{"compound": "Be2SnGeP4", "space_group": "I-4", "system": "C_P center", "method": "DD-RSH-CAM", "transition level above valence band (0/-1) [eV]": 0.04, "transition level below conduction band (0/-1) [eV]": 1.65}
{"compound": "BN", "space_group": "F-43m", "system": "C on B's site next to O on N's site", "method": "PBE0", "transition level above valence band (+2/+1) [eV]": 2.23, "transition level above valence band (+1/0) [eV]": 4.55, "transition level above valence band (0/-1) [eV]": 6.02}
{"compound": "orthorhombic perovskite praseodymium indate", "system": "H_i center", "method": "HSE06", "remark": "4f levels left out", "transition level above valence band (+1/-1) [eV]": 3.86, "transition level below conduction band (+1/-1) [eV]": 0.34}
{"compound": "Cd2SnGeP4", "space_group": "I-4", "system": "Al_Ge center", "method": "r2SCAN with HSE06 band edges", "transition level above valence band (+1/0) [eV]": 0.00, "transition level below conduction band (+1/0) [eV]": 1.40, "transition level above valence band (0/-1) [eV]": 0.03, "transition level below conduction band (0/-1) [eV]": 1.37}
{"compound": "Mg3ZnTe4", "space_group": "P-43m", "system": "Ho on Zn's site", "method": "r2SCAN+rVV10 with HSE06 band edges", "remark": "4f levels left out", "transition level above valence band (+1/0) [eV]": 2.69, "transition level below conduction band (+1/0) [eV]": 0.13}
{"compound": "chalcopyrite cadmium tin arsenide", "system": "Sn_Cd center", "method": "r2SCAN+rVV10 with HSE06 band edges", "remark": "further charges may be stable", "transition level above valence band (+2/+1) [eV]": 0.26, "transition level below conduction band (+2/+1) [eV]": 0.01, "transition level above valence band (+1/0) [eV]": 0.27, "transition level below conduction band (+1/0) [eV]": 0.00}
{"compound": "potassium dysprosium sulfide KDyS2", "space_group": "R-3m", "system": "S_i center", "method": "r2SCAN+rVV10 with HSE06 band edges", "remark": "4f levels left out", "transition level above valence band (+2/+1) [eV]": 0.38, "transition level below conduction band (+2/+1) [eV]": 2.84, "transition level above valence band (+1/0) [eV]": 0.46, "transition level below conduction band (+1/0) [eV]": 2.76, "transition level above valence band (0/-2) [eV]": 3.05, "transition level below conduction band (0/-2) [eV]": 0.16}
{"compound": "LiSi2N3", "space_group": "Cmc2_1", "system": "Pr_Li center", "method": "r2SCAN with HSE06 band edges", "remark": "4f levels left out", "transition level above valence band (+2/+1) [eV]": 3.92, "transition level below conduction band (+2/+1) [eV]": 2.59, "transition level above valence band (+1/0) [eV]": 4.69, "transition level below conduction band (+1/0) [eV]": 1.81, "transition level above valence band (0/-1) [eV]": 5.28, "transition level below conduction band (0/-1) [eV]": 1.22}
{"compound": "Ba2YGaTe5", "space_group": "Cmc21", "system": "interstitial H", "method": "HSE06", "remark": "further charges may be stable", "transition level above valence band (+1/-1) [eV]": 1.03, "transition level below conduction band (+1/-1) [eV]": 0.05}
{"compound": "Cu3Ga3SiSe8", "space_group": "P-4", "system": "Al on Si's site", "method": "HSE06", "transition level above valence band (0/-1) [eV]": 0.09, "transition level below conduction band (0/-1) [eV]": 1.90}
{"compound": "BaTe", "space_group": "P63/mmc", "system": "N on Te's site", "method": "HSE06", "transition level above valence band (+2/+1) [eV]": 0.01, "transition level below conduction band (+2/+1) [eV]": 1.99}
{"compound": "orthorhombic antimony triselenide", "system": "Co_Sb center, Wyckoff 4c, x = 0.36, y = 0.25, z = 0.96", "method": "r2SCAN+rVV10 with HSE06 band edges", "transition level above valence band (-2/-3) [eV]": 1.40, "transition level below conduction band (-2/-3) [eV]": 0.01}